We ran r2SCAN + spin-orbit coupling on tetragonal Fe2Co5AlB2 (P4/mbm, No. 127) and found that its spin magnetisation is 1.22 T.